DFT results

crystal & symmetry & case & functional & result & expt. \\
\hline
cubic perovskite SrSiO$_{3}$ & - & under 15 GPa pressure & r2SCAN+D4 & static dielectric constant κ 14 & SrSiO3 (C2/c) at ambient pressure: static permittivity 7 (approximate value) \\
Pb$_{2}$Hg$_{4}$O(NO$_{3}$)$_{6}$ & Fd$\bar{3}$m & - & r2SCAN meta-GGA & root-mean-square displacement of Pb along one axis at 298 K 0.151 Å; root-mean-square displacement of Hg along one axis at 298 K 0.172 Å; root-mean-square displacement of N along one axis at 298 K 0.151 Å; root-mean-square displacement of O along one axis at 298 K 0.178 Å & - \\
Y$_{4}$InSn$_{3}$ & Pmm2 & - & r2SCAN meta-GGA & intensity reflection coefficient at 450 nm 45 %; intensity reflection coefficient at 550 nm 42 %; intensity reflection coefficient at 633 nm 42 %; intensity reflection coefficient at 650 nm 41 % & - \\
La$_{8}$Y$_{2}$Mg & C2/m & - & r2SCAN meta-GGA & shortest La–Y bond length 3.41 Å; shortest La–Mg bond length 3.46 Å; NN La–La separation 3.47 Å & - \\